Calculated properties

| Crystal | Symmetry | Functional | Result |
|---|---|---|---|
| CaEu2UO6 | P2_1/c, No. 14 | DFT-r2SCAN | total magnetic moment 14.0 μB per formula unit |
| InAl7Si16O40(O2)4 | P1, No. 1 | r2SCAN+rVV10 | net moment per formula unit 0.00 μB |